We ran r2SCAN on Cu2Cr3HfSe8 (R-3m, No. 166) and found that its ΔHf is -0.9 eV atom⁻¹.